With PBEsol, we obtain for CaZn2SiGe in Cmcm, orthorhombic (remark: doubtful: it relaxed to a cell whose proportions differ from the given one's by over 8%) a unit cell volume (20 atoms) of 363.2 Å³.